First-principles data

1. orthorhombic Ru2Co2NiAl5 [Amm2], (010) surface plane, 4.1 Å film: PBEsol+DMFT electronic specific heat coefficient 74.64 mJ/(mol K²)
2. tetragonal CrMnCuAu [I-4m2]: r²SCAN ΔE_hull 39 meV/atom, cohesive energy of the solid 3.64 eV/atom, DOS at E_F 0.42 per eV per atom, Sommerfeld parameter γ from the bare DOS at E_F 3.96 mJ/(mol K²), theoretical density 10.48 g/cm3, formation energy with SOC -0.152 eV/atom
3. orthorhombic SrNiGa3 [Cmcm]: r²SCAN ΔE_hull 57 meV/atom, cohesive energy of the solid 3.47 eV/atom, DOS at E_F 0.31 per eV per atom, Sommerfeld parameter γ from the bare DOS at E_F 3.65 mJ/(mol K²), theoretical density 6.24 g/cm3
4. Sr2FeGaO5 [Cmc21]: r2SCAN+U lattice vibrational entropy at 50 K 13.5 J/(mol K), lattice vibrational entropy at 100 K 53.1 J/(mol K), lattice vibrational entropy at 200 K 135.0 J/(mol K), lattice vibrational entropy at 298 K 201.6 J/(mol K), lattice vibrational entropy at 600 K 341.1 J/(mol K), lattice vibrational entropy at 1000 K 451.8 J/(mol K)
5. amorphous TaZrAlSiOx (Ta:Zr:Al:Si = 71:18:6:5): r2SCAN+rVV10 (remark: a learned potential made the glass) vibrational entropy at room temperature 2.36 k_B per atom, zero-point energy 73.5 meV/atom
6. CoNi5Si3 [Amm2]: a learned potential, harmonic, at constant volume, without any electrons' part, on a structure that the potential relaxed and DFT didn't constant-volume heat capacity C_V at 298 K (MLIP, harmonic approximation) 198.0 J/(mol K)
7. CaSn4Te5 [Immm]: r2SCAN+rVV10 lattice vibrational entropy at 50 K 101 J/(mol K), lattice vibrational entropy at 100 K 233 J/(mol K), lattice vibrational entropy at 200 K 393 J/(mol K), lattice vibrational entropy at 298 K 490 J/(mol K), lattice vibrational entropy at 600 K 663 J/(mol K), lattice vibrational entropy at 1000 K 790 J/(mol K)
8. monoclinic Yb3YS6 [P2_1/m]: r²SCAN ΔE_hull 57 meV/atom, cohesive energy of the solid 4.90 eV/atom, DOS at E_F 0.54 per eV per atom, Sommerfeld parameter γ from the bare DOS at E_F 12.8 mJ/(mol K²), theoretical density 5.90 g/cm3, formation energy with SOC -2.140 eV/atom